Calculated properties

HSE06 gives W2GeP (space group Cmm2, No. 35) a unit cell volume of 115.0 Å³ and a number of formula units Z of 2.
r2SCAN+rVV10 gives Na2F (space group R-3m) a unit cell volume (hexagonal axes, Z = 3) of 171.1 Å³.
r2SCAN+rVV10 gives Zr2CCl (space group R-3m, No. 166) a unit cell volume (hexagonal axes) of 196.6 Å³ and a number of formula units Z of 3.
r²SCAN gives Y24UMo3O48 (space group R-3, No. 148) a unit cell volume (hexagonal axes) of 3105 Å³, a number of atoms in the cell of 228 and a volume per atom of 13.62 Å³.